First-principles data

| Compound | Symmetry | Functional | Average volume per atom [Å³ per atom] |
|---|---|---|---|
| CuSi2N3 | Cmc21 | DFT (r2SCAN) | 9.9 |